First-principles data

| Compound | Space group | Theory | Result |
|---|---|---|---|
| ZnMgSiO4 | Cm | PBEsol | unit cell volume 144.3 Å³; number of atoms in the cell 14 |
| cubic BSb | - | MACE-MPA-0 (machine-learned potential) | unit cell volume (Z = 4) 149.0 Å³; volume per atom 18.62 Å³ |
| CdSbO2F | P21/m | rev-vdW-DF2 | unit cell volume (10 atoms) 157.0 Å³ |
| LiCuS | F-43m | HSE06 | volume of the unit cell 171.8 Å³; number of formula units Z 4; volume per atom 14.32 Å³ |
| In3Np | Pm-3m | LDA | unit-cell volume 91.33 Å³; number of atoms in the cell 4 |
| Pb2CoGdSi | Fmm2 | PET-OMat-S (machine-learned potential) | unit cell volume (20 atoms) 454.8 Å³; volume per atom 22.74 Å³ |
| Ag5Ca | P6/mmm | r²SCAN | unit cell volume 124.6 Å³; number of atoms in the cell 6 |
| Sc2InGaN4 | P2/m | N12 | unit cell volume 87.56 Å³; number of formula units Z 1 |